Calculated properties

crystal; symmetry; method; electron effective mass [m₀]
monoclinic Fe₂Nb₂O₇; C2/m, No. 12; r2SCAN+U; 2.30